We ran HSE06 on MgHfIrTl [F-43m] and found that its min. optical phonon freq. at Γ (imag. as negative) is 120.5 cm⁻¹.
When CaPtGe2 [Immm, #71] is calculated with r2SCAN+SOC (remark: The undoped crystal's own electrons and holes change the coefficient by 10 μV/K or more up to 10²¹ per cm³ at 300 K, up to 10²¹ at 600 K and up to 10²¹ at 900 K, and the second set's often at heavier doping and lower temperature too. Those values, of which some even have their sign reversed, hang on the overlap, and on giving electrons and holes the same relaxation time. HSE06 gives these bands no gap), the σcc/τ at zero doping and T = 300 K is 200 ×10¹⁸ per Ω m s, the σcc/τ at zero doping and T = 600 K is 190 ×10¹⁸ per Ω m s and the σcc/τ at zero doping and T = 900 K is 190 ×10¹⁸ per Ω m s.
When TlCaMnCl5 [C2/c, #15] is calculated with r2SCAN+U+rVV10, the mean Mn spin moment together with the spin it induces in its surroundings is 5 μB.
When HoWB4 [Pbam] is calculated with r2SCAN, the high-frequency edge of the phonon DOS is 900 cm⁻¹, the average phonon frequency ⟨ω⟩ is 467 cm⁻¹, the first-moment Debye temperature is 895 K, the maximum phonon gap is 98 cm⁻¹, the ZPE is 86.8 meV per atom and the specific heat cv at 298 K is 0.250 J/g·K.
We ran HSE06 on Ca2CdZn3Te6 [P3m1, #156] (remark: doubtful: it includes the strain energy of another functional's geometry) and found that its enthalpy of formation is -0.88 eV atom⁻¹.
We ran r2SCAN+rVV10 on C5H7N3O4 [P-1, #2] and found that its n(C 2p) per atom summed over filled states is 2.6, its DOS-weighted average of E − E_VBM over occupied C 2p states is -4.17 eV, its n(H 1s) per atom summed over filled states is 0.6, its DOS-weighted average of E − E_VBM over occupied H 1s states is -5.21 eV, its n(O 2p) per atom summed over filled states is 4.5 and its DOS-weighted average of E − E_VBM over occupied O 2p states is -2.79 eV.
When NiCmO3 [Pnma, #62] is calculated with r2SCAN+U, the electric field gradient (EFG) Vzz at nickel nuclei is 0.49 ×10²¹ V/m², the (Vxx − Vyy)/Vzz at the Ni site is 0.87, the Ni quadrupolar coupling constant CQ (absolute value) is 1.93 MHz and the highest NQR transition frequency for Ni is 1.08 MHz.
When C15H12N2OS [P-1] is calculated with r2SCAN+rVV10, the electric field gradient (EFG) Vzz at oxygen nuclei is 12.9 ×10²¹ V/m², the (Vxx − Vyy)/Vzz at the O site is 0.33, the O quadrupolar coupling constant CQ (absolute value) is 7.99 MHz, the highest NQR transition frequency for O is 2.35 MHz, the electric field gradient (EFG) Vzz at sulfur nuclei is 15.0 ×10²¹ V/m² and the (Vxx − Vyy)/Vzz at the S site is 0.60.